Simulation summary

| formula | symmetry | method | remark | result |
|---|---|---|---|---|
| monoclinic SrSnSe2 | P2_1/c | r2SCAN+rVV10 | - | net magnetisation 0.00 μB per formula unit |
| orthorhombic RuInGa2 | Pmn2_1 | r²SCAN | - | net magnetic moment 0.00 μB/formula unit |
| tetragonal NaBaSi2O6 | P4/mmm | r²SCAN | - | magnetic moment 0.00 μB per formula unit |
| tetragonal CeFe8Si4 | I4/mmm | r²SCAN | - | net magnetisation 18.30 μB per formula unit |
| tetragonal ZnBeTe2 | P-4m2 | r2SCAN+rVV10 | - | net magnetic moment per f.u. 0.00 μB |
| triclinic CoThI5Br | P1 | r2SCAN+U | the magnetic order is undecided | magnetic moment 0.00 μB/formula unit |
| monoclinic SrLaMgReO6 | P2_1 | r²SCAN | the magnetic order is undecided | total spin moment 2.0 μB/formula unit |
| rhombohedral CoF3 | R-3c | TM | other calculations of this phase find no net moment | total spin moment per formula unit 3.56 μB |
| orthorhombic ScTi5In6 | Immm | r²SCAN | - | magnetic moment 0.00 μB/formula unit |
| hexagonal BaPtBi | P-6m2 | r2SCAN+rVV10 | - | total spin moment 0.00 μB/formula unit |
| tetragonal NaInSb2 | P-42_1m | r2SCAN+rVV10 | - | total spin moment 0.00 μB/formula unit |
| trigonal CoNi2Ga6 | P-3m1 | r²SCAN | - | total magnetic moment 0.00 μB/formula unit |
| monoclinic Ti5Fe2Ru8Sn2Si3 | C2/m | r2SCAN+rVV10 | - | net magnetisation 0.00 μB per formula unit |
| rhombohedral CoGaO3 | R-3 | r2SCAN+U | - | total spin moment 0.00 μB per formula unit |
| orthorhombic BiInS3 | Pnma | r2SCAN+rVV10 | - | total magnetic moment per formula unit 0.00 μB |
| NiAs-type CrTe | - | GGA-PBEsol | - | magnetic moment per formula unit 3.51 μB |
| cubic EuPd2 | Fd-3m | GGA-PBE | - | total spin moment 6.98 μB per formula unit |
| CoAgAl2 | P4/mmm | r²SCAN | other calculations of this phase find no net moment | net magnetic moment 0.63 μB/formula unit |
| hexagonal MgPtTeO6 | P6_322 | r²SCAN | - | magnetic moment 0.00 μB per formula unit |
| Zr2Mo | C2/m | r²SCAN | - | net magnetic moment 0.80 μB per formula unit |
| tetragonal LuTi2Co3 | P4/mmm | r2SCAN+rVV10 | another spin order may be lower | magnetic moment 2.15 μB/formula unit |
| Nb3Pd | Pm-3n | r²SCAN | - | total magnetic moment per formula unit 0.00 μB |
| orthorhombic KCN | Imm2 | GGA-PBE | - | magnetic moment 0.00 μB/formula unit |
| tetragonal Co2NiFe | I4/mmm | LDA (VWN) | another spin order may be lower | total magnetic moment 6.22 μB/formula unit |